First-principles data

formula, symmetry, system, method, result
trigonal ordered Ge0.5Si0.5, P-3m1, at 300 K, r2SCAN, frequency below which phonons contribute 50% of κL in 100 nm grains 118 cm-1; frequency below which phonons contribute 90% of κL in 100 nm grains 239 cm-1
trigonal Ca2VO3, P-3m1, at 600 K, r²SCAN+U, frequency below which phonons contribute 50% of κL in 100 nm grains 179 cm-1; frequency below which phonons contribute 90% of κL in 100 nm grains 297 cm-1
tetragonal Ga4GeSb2Se, I-42m, at 600 K, r²SCAN+rVV10, frequency below which phonons contribute 50% of κL in 100 nm grains 52 cm-1; frequency below which phonons contribute 90% of κL in 100 nm grains 109 cm-1
Ca3Ta2O8, C2/c, at 300 K, r2SCAN, frequency below which phonons contribute 50% of κL in 100 nm grains 57 cm-1; frequency below which phonons contribute 90% of κL in 100 nm grains 375 cm-1
tetragonal GaMoO4, I4_1md, at 300 K, r²SCAN+U, frequency below which phonons contribute 50% of κL in 100 nm grains 115 cm-1; frequency below which phonons contribute 90% of κL in 100 nm grains 283 cm-1
Gd3MoO7, P212121, at 300 K, r²SCAN+U, frequency below which phonons contribute 50% of κL in 100 nm grains 50 cm-1; frequency below which phonons contribute 90% of κL in 100 nm grains 290 cm-1
MgSb2Te4, R-3m, at 300 K, r²SCAN+rVV10, frequency below which phonons contribute 50% of κL in 100 nm grains 45 cm-1; frequency below which phonons contribute 90% of κL in 100 nm grains 94 cm-1
tetragonal TiTaO4, I4_1md, at 600 K, r²SCAN+U, frequency below which phonons contribute 50% of κL in 100 nm grains 79 cm-1; frequency below which phonons contribute 90% of κL in 100 nm grains 293 cm-1
CuCoV4O12, P1, at 300 K, r²SCAN+U, frequency below which phonons contribute 50% of κL in 100 nm grains 68 cm-1; frequency below which phonons contribute 90% of κL in 100 nm grains 538 cm-1
alpha-YSF, P4/nmm, at 300 K, r2SCAN, frequency below which phonons contribute 50% of κL in 100 nm grains 110 cm-1; frequency below which phonons contribute 90% of κL in 100 nm grains 253 cm-1
rhombohedral PtSc6O12, R-3, at 300 K, r2SCAN, frequency below which phonons contribute 50% of κL in 100 nm grains 82 cm-1; frequency below which phonons contribute 90% of κL in 100 nm grains 278 cm-1
trigonal LiMgAlH6, P321, at 600 K, r2SCAN, frequency below which phonons contribute 50% of κL in 100 nm grains 102 cm-1; frequency below which phonons contribute 90% of κL in 100 nm grains 201 cm-1
tetragonal CrGeSbO6, P4_2nm, at 600 K, r²SCAN+U, frequency below which phonons contribute 50% of κL in 100 nm grains 129 cm-1; frequency below which phonons contribute 90% of κL in 100 nm grains 307 cm-1
orthorhombic BaCaSn, Pnma, at 300 K, r2SCAN, frequency below which phonons contribute 50% of κL in 100 nm grains 42 cm-1; frequency below which phonons contribute 90% of κL in 100 nm grains 77 cm-1
tetragonal CsMgSb, P4/nmm, at 300 K, r²SCAN+rVV10, frequency below which phonons contribute 50% of κL in 100 nm grains 45 cm-1; frequency below which phonons contribute 90% of κL in 100 nm grains 175 cm-1
monoclinic ordered CuGaSe0.5S1.5, C2, at 600 K, r2SCAN, frequency below which phonons contribute 50% of κL in 100 nm grains 47 cm-1; frequency below which phonons contribute 90% of κL in 100 nm grains 93 cm-1
rhombohedral MgFe2PdO6, R3, at 300 K, r²SCAN+U, frequency below which phonons contribute 50% of κL in 100 nm grains 110 cm-1; frequency below which phonons contribute 90% of κL in 100 nm grains 219 cm-1
orthorhombic Er3CrS6, Pnnm, at 300 K, r2SCAN, frequency below which phonons contribute 50% of κL in 100 nm grains 71 cm-1; frequency below which phonons contribute 90% of κL in 100 nm grains 163 cm-1
Zn3ScAlO6, R3m, at 600 K, r2SCAN, frequency below which phonons contribute 50% of κL in 100 nm grains 114 cm-1; frequency below which phonons contribute 90% of κL in 100 nm grains 313 cm-1
trigonal BiZrTaO6, P-31c, at 300 K, r2SCAN, frequency below which phonons contribute 50% of κL in 100 nm grains 138 cm-1; frequency below which phonons contribute 90% of κL in 100 nm grains 415 cm-1
half-Heusler ScNiBi, -, at 600 K, r2SCAN, frequency below which phonons contribute 50% of κL in 100 nm grains 70 cm-1; frequency below which phonons contribute 90% of κL in 100 nm grains 102 cm-1
NbP2S6, P1, at 300 K, r²SCAN+rVV10, frequency below which phonons contribute 50% of κL in 100 nm grains 53 cm-1; frequency below which phonons contribute 90% of κL in 100 nm grains 104 cm-1
hexagonal Sc3AsTe3, P6_3/m, at 600 K, r²SCAN+rVV10, frequency below which phonons contribute 50% of κL in 100 nm grains 47 cm-1; frequency below which phonons contribute 90% of κL in 100 nm grains 115 cm-1
HfZr2Ni4Bi2Sb2, I-42m, at 600 K, r2SCAN, frequency below which phonons contribute 50% of κL in 100 nm grains 54 cm-1; frequency below which phonons contribute 90% of κL in 100 nm grains 134 cm-1
β-CsBiS2, -, at 300 K, r²SCAN+rVV10, frequency below which phonons contribute 50% of κL in 100 nm grains 26 cm-1; frequency below which phonons contribute 90% of κL in 100 nm grains 173 cm-1
MnSeO4·H2O, C2/c, at 300 K, r²SCAN+U, frequency below which phonons contribute 50% of κL in 100 nm grains 63 cm-1
Sr4OF6, P42/nmc, at 600 K, r2SCAN, frequency below which phonons contribute 50% of κL in 100 nm grains 61 cm-1; frequency below which phonons contribute 90% of κL in 100 nm grains 144 cm-1
CoSi(BO3)2, R-3, at 300 K, r²SCAN+U, frequency below which phonons contribute 50% of κL in 100 nm grains 158 cm-1; frequency below which phonons contribute 90% of κL in 100 nm grains 392 cm-1
tetragonal BaMgBiF, P4/nmm, at 600 K, r²SCAN+rVV10, frequency below which phonons contribute 50% of κL in 100 nm grains 50 cm-1; frequency below which phonons contribute 90% of κL in 100 nm grains 187 cm-1
rhombohedral Bi2MnTe4, R-3m, at 300 K, r²SCAN+rVV10, frequency below which phonons contribute 50% of κL in 100 nm grains 38 cm-1; frequency below which phonons contribute 90% of κL in 100 nm grains 91 cm-1
hexagonal InGaS3, P6_1, at 300 K, r2SCAN, frequency below which phonons contribute 50% of κL in 100 nm grains 35 cm-1; frequency below which phonons contribute 90% of κL in 100 nm grains 82 cm-1
trigonal Li2EuSiO4, P3_121, at 300 K, r2SCAN, frequency below which phonons contribute 50% of κL in 100 nm grains 61 cm-1; frequency below which phonons contribute 90% of κL in 100 nm grains 231 cm-1